Within SevenNet-0 (machine-learned potential), orthorhombic V3Ta2 (Fmmm) is found to have a cell volume V (Z = 4) of 308.8 Å³ and a volume per atom of 15.44 Å³.

Within DFT-r2SCAN, tetragonal RuPdMgGe2 (I-4m2) is found to have a unit-cell volume (10 atoms) of 171.8 Å³ and a volume per atom of 17.18 Å³.

Within MACE-MPA-0 (machine-learned potential), HgZnSeTe (P2) is found to have a unit-cell volume (12 atoms) of 327.4 Å³.

trigonal SbGa3N3As (P3m1) was studied in DFT-r2SCAN, where its cell volume equals 130.5 Å³ and its number of formula units Z equals 1.